Calculated properties

CaInNSr [Cmcm] was studied in r²SCAN, where its formation enthalpy equals -0.77 eV atom⁻¹. BCuInIr2 [P4/mmm] was studied in r²SCAN, where its formation enthalpy equals -0.15 eV atom⁻¹. Within rev-vdW-DF2, Ba2ZrS4 [I4/mmm] is found to have a formation enthalpy of -2.05 eV atom⁻¹. Br3ClH2U2 [P3m1] was studied in r2SCAN+rVV10, where its formation enthalpy equals -1.45 eV atom⁻¹. CrOsTa2 [P4/mmm] was studied in PET-OMat-S (machine-learned potential), where its formation enthalpy equals -0.28 eV atom⁻¹. U2Ta [P6/mmm] was studied in PET-MAD-S 1.6 (machine-learned potential), where its formation enthalpy equals -0.01 eV atom⁻¹. Within MS0, Rb2ThPbS4 [P2/m] is found to have a formation enthalpy of -1.50 eV atom⁻¹. AlF7Zr [P21/c] (spin polarization neglected) was studied in r2SCAN+U+rVV10, where its formation enthalpy equals -3.98 eV atom⁻¹. Within r²SCAN, K3ScSb2O6 [P-3m1] is found to have a formation enthalpy of -2.14 eV atom⁻¹. AsGeSi [R-3m] was studied in r2SCAN+D4, where its formation enthalpy equals -0.01 eV atom⁻¹. Within r2SCAN+rVV10, CuMg2Pt [Fm-3m] is found to have a formation enthalpy of -0.50 eV atom⁻¹. BiS2Tl [R-3m] was studied in GGA-PBEsol, where its formation enthalpy equals -0.43 eV atom⁻¹. Within r²SCAN, Al4Ca2Ga3Mg [P-4m2] is found to have a formation enthalpy of -0.33 eV atom⁻¹. Within r2SCAN+U, NiPd2O3 [P1] is found to have a formation enthalpy of -0.74 eV atom⁻¹. Within GGA-PBEsol, CsO2Tm [R-3m] is found to have a formation enthalpy of -2.51 eV atom⁻¹. ordered Mg0.25Zn0.75Te [I-42m] was studied in r2SCAN+rVV10, where its formation enthalpy equals -0.64 eV atom⁻¹. Within GGA-PBEsol, CaMg2PdPt [Cmcm] is found to have a formation enthalpy of -0.63 eV atom⁻¹. SmCuSn [P63/mmc] was studied in r²SCAN, where its formation enthalpy equals -0.65 eV atom⁻¹. Within GGA-PBEsol, Ni6SnTa [P4/mmm] is found to have a formation enthalpy of -0.31 eV atom⁻¹. Within r²SCAN, Ag2As2Sr [I4/mmm] is found to have a formation enthalpy of -0.53 eV atom⁻¹. Within HSE06+D3, BaBiO2I [Cmcm] is found to have a formation enthalpy of -1.96 eV atom⁻¹. Ge4K10S17Zn4 [I-4m2] was studied in HSE, where its formation enthalpy equals -1.06 eV atom⁻¹. RaMnF5 [P212121] was studied in r2SCAN+U, where its formation enthalpy equals -3.43 eV atom⁻¹. Within r²SCAN, Ba2BiInSe5 [Cmc21] is found to have a formation enthalpy of -1.44 eV atom⁻¹.